DFT results

We ran DFT-r2SCAN on orthorhombic TiTa2V2B6 (Cmmm) and found that its Bader partial charge averaged over Ti sites is 1.55 e, its Bader partial charge averaged over Ta sites is 1.17 e, its Bader partial charge averaged over V sites is 1.05 e and its Bader partial charge averaged over B sites is -1.00 e.

When Ti3Fe8Pt (P3m1) is calculated with DFT-r2SCAN, the Bader partial charge averaged over Ti sites is 1.36 e, the Bader partial charge averaged over Fe sites is -0.35 e and the Bader partial charge averaged over Pt sites is -1.27 e.

When C14H18O3 (P21) is calculated with r2SCAN+rVV10, the Bader partial charge averaged over C sites is 0.21 e, the Bader partial charge averaged over H sites is 0.04 e and the Bader partial charge averaged over O sites is -1.18 e.

When hexagonal Rb3Os2Br9 (P63/mmc) is calculated with r2SCAN+rVV10, the Bader partial charge averaged over Rb sites is 0.86 e, the Bader partial charge averaged over Os sites is 0.87 e and the Bader partial charge averaged over Br sites is -0.48 e.

When hexagonal Hf2Fe3Ru (P63/mmc) is calculated with DFT-r2SCAN, the Bader partial charge averaged over Hf sites is 1.41 e, the Bader partial charge averaged over Fe sites is -0.44 e and the Bader partial charge averaged over Ru sites is -1.50 e.

When CaNi4Zn (P-6m2) is calculated with DFT-r2SCAN, the Bader partial charge averaged over Ca sites is 1.37 e, the Bader partial charge averaged over Ni sites is -0.34 e and the Bader partial charge averaged over Zn sites is 0.01 e.

When tetragonal SrNi4GeP2 (P4/mmm) is calculated with DFT-r2SCAN, the Bader partial charge averaged over Sr sites is 1.44 e, the Bader partial charge averaged over Ni sites is 0.03 e, the Bader partial charge averaged over Ge sites is 0.08 e and the Bader partial charge averaged over P sites is -0.83 e.

We ran DFT-r2SCAN on monoclinic ordered K0.4Na0.6H (C2/m) and found that its Bader partial charge averaged over K sites is 0.78 e, its Bader partial charge averaged over Na sites is 0.82 e and its Bader partial charge averaged over H sites is -0.81 e.